Calculated properties

Formula & Symmetry & Case & Theory & Result \\
\hline
NiCo$_{4}$Cr & No. 123 & - & r²SCAN & volume 10.8 A^3/atom \\
CoIrV & No. 194 & +1.5% biaxial strain parallel to (0001), zero out-of-plane strain & HSE & lowest zone-centre optic mode frequency (negative when imaginary) 115.5 cm-1 \\
SiH$_{3}$Te & No. 2 & - & r2SCAN+rVV10 & energy above the convex hull 51 meV/atom; atomization energy per atom 2.85 eV atom⁻¹; mass per unit volume 2.87 g/cc; ΔE$_{f}$ with SOC 0.019 eV atom⁻¹ \\
SnBa$_{2}$Se$_{2}$S$_{2}$ & No. 11 & electrons & HSE06 with spin–orbit coupling & thermopower at 600 K for a doping level of 1e+18 cm⁻³ -515 uV/K; thermopower at 600 K for a doping level of 1e+19 cm⁻³ -322 uV/K; thermopower at 600 K for a doping level of 1e+20 cm⁻³ -166 uV/K; thermopower at 600 K for a doping level of 1e+21 cm⁻³ -76 uV/K \\